vdW-DF-cx run on tetragonal HfMo₅ (space group P4/mmm) finished: density of electronic states g(E) within roughly 0.2 eV on either side of the Fermi level = 0.529 states/eV per atom
DFT-LDA run on ScHfCoNi (space group F-43m) finished: density of electronic states g(E) within roughly 0.2 eV on either side of the Fermi level = 0.858 states/eV per atom, ⟨vF⟩ = 4.157 10⁵ m/s
WC run on orthorhombic Zr₂HgN (space group Cmcm) finished: density of electronic states g(E) within roughly 0.2 eV on either side of the Fermi level = 0.534 states/eV per atom
TM run on tetragonal ordered MnIn₀.₅Ga₀.₅ (space group P4/mmm) finished: density of electronic states g(E) within roughly 0.2 eV on either side of the Fermi level = 0.477 states/eV per atom, ⟨vF⟩ = 5.238 10⁵ m/s, spin polarisation near the Fermi level = -31.27 %, maximum spin magnetic moment on a single atom = 2.756 μ_B